First-principles data

At the r²SCAN level, InGe2NbO8 in I-4m2 shows a bulk modulus B of 215 GPa.

At the r²SCAN level, SrPd6Al4 in P-6m2 shows a bulk modulus B of 127 GPa.